{"compound": "Cu2O3", "space_group": "Fdd2", "method": "r2SCAN shifted to the HSE06 gap", "calculated optical absorption onset relative to Eg [eV]": 0.02, "photon energy hν at the 10 per micron onset of direct absorption [eV]": 1.91, "linear absorption coefficient (direct transitions, 589 nm) [per μm]": 15, "maximum theoretical PV efficiency for a 0.5-micrometer-thick absorber (direct absorption only) [%]": 30.4}
{"compound": "Mn3Sn(PO4)4", "space_group": "Pm", "method": "r2SCAN+U shifted to the HSE06 gap", "calculated optical absorption onset relative to Eg [eV]": 0.37, "photon energy hν at the 10 per micron onset of direct absorption [eV]": 1.47, "linear absorption coefficient (direct transitions, 589 nm) [per μm]": 0.00, "maximum theoretical PV efficiency for a 0.5-micrometer-thick absorber (direct absorption only) [%]": 15.3}
{"compound": "AlAm2TaO6", "space_group": "I4/m", "method": "r2SCAN shifted to the HSE06 gap", "calculated optical absorption onset relative to Eg [eV]": 0.00, "photon energy hν at the 10 per micron onset of direct absorption [eV]": 1.56, "linear absorption coefficient (direct transitions, 589 nm) [per μm]": 36, "maximum theoretical PV efficiency for a 0.5-micrometer-thick absorber (direct absorption only) [%]": 33.1}
{"compound": "Na2Cd3O4", "space_group": "C2/m", "method": "r2SCAN shifted to the HSE06 gap", "calculated optical absorption onset relative to Eg [eV]": 0.98, "photon energy hν at the 10 per micron onset of direct absorption [eV]": 2.77, "linear absorption coefficient (direct transitions, 589 nm) [per μm]": 0.64, "maximum theoretical PV efficiency for a 0.5-micrometer-thick absorber (direct absorption only) [%]": 13.0}
{"compound": "SrBi3CuS6", "space_group": "Pmc21", "method": "r2SCAN shifted to the HSE06 gap+SOC", "calculated optical absorption onset relative to Eg [eV]": 0.07, "photon energy hν at the 10 per micron onset of direct absorption [eV]": 2.05, "linear absorption coefficient (direct transitions, 589 nm) [per μm]": 11, "maximum theoretical PV efficiency for a 0.5-micrometer-thick absorber (direct absorption only) [%]": 29.7}
{"compound": "Tl3TbEr2Se6", "space_group": "C2/m", "method": "r2SCAN+rVV10 shifted to the HSE06 gap", "remark": "4f levels left out", "calculated optical absorption onset relative to Eg [eV]": 1.24, "photon energy hν at the 10 per micron onset of direct absorption [eV]": 3.41, "linear absorption coefficient (direct transitions, 589 nm) [per μm]": 0.00, "maximum theoretical PV efficiency for a 0.5-micrometer-thick absorber (direct absorption only) [%]": 3.4}
{"compound": "Nd3AgSiSe7", "space_group": "P63", "method": "r2SCAN+rVV10 shifted to the HSE06 gap", "remark": "4f levels left out", "calculated optical absorption onset relative to Eg [eV]": 0.52, "photon energy hν at the 10 per micron onset of direct absorption [eV]": 3.20, "linear absorption coefficient (direct transitions, 589 nm) [per μm]": 0.00, "maximum theoretical PV efficiency for a 0.5-micrometer-thick absorber (direct absorption only) [%]": 8.7}
{"compound": "NaPb2NpTe4", "space_group": "P2/m", "method": "r2SCAN+rVV10 shifted to the HSE06 gap", "calculated optical absorption onset relative to Eg [eV]": 0.19, "photon energy hν at the 10 per micron onset of direct absorption [eV]": 2.14, "linear absorption coefficient (direct transitions, 589 nm) [per μm]": 7.5, "maximum theoretical PV efficiency for a 0.5-micrometer-thick absorber (direct absorption only) [%]": 23.6}
{"compound": "Na3Ba2USe6", "space_group": "C2/m", "method": "r2SCAN+rVV10 shifted to the HSE06 gap", "calculated optical absorption onset relative to Eg [eV]": 0.08, "photon energy hν at the 10 per micron onset of direct absorption [eV]": 2.67, "linear absorption coefficient (direct transitions, 589 nm) [per μm]": 0.00, "maximum theoretical PV efficiency for a 0.5-micrometer-thick absorber (direct absorption only) [%]": 17.8}
{"compound": "Li4PtRuO6", "space_group": "C2", "method": "r2SCAN shifted to the HSE06 gap", "calculated optical absorption onset relative to Eg [eV]": 0.10, "photon energy hν at the 10 per micron onset of direct absorption [eV]": 2.22, "linear absorption coefficient (direct transitions, 589 nm) [per μm]": 3.2, "maximum theoretical PV efficiency for a 0.5-micrometer-thick absorber (direct absorption only) [%]": 13.6}
{"compound": "Ba2LaCu2CoO7", "space_group": "Pmmm", "method": "r2SCAN+U shifted to the HSE06 gap", "calculated optical absorption onset relative to Eg [eV]": 0.54, "photon energy hν at the 10 per micron onset of direct absorption [eV]": 2.18, "linear absorption coefficient (direct transitions, 589 nm) [per μm]": 3.7, "maximum theoretical PV efficiency for a 0.5-micrometer-thick absorber (direct absorption only) [%]": 15.6}
{"compound": "RhMoO4", "space_group": "I41md", "method": "r2SCAN+U shifted to the HSE06 gap", "calculated optical absorption onset relative to Eg [eV]": 0.25, "photon energy hν at the 10 per micron onset of direct absorption [eV]": 1.78, "linear absorption coefficient (direct transitions, 589 nm) [per μm]": 30, "maximum theoretical PV efficiency for a 0.5-micrometer-thick absorber (direct absorption only) [%]": 24.3}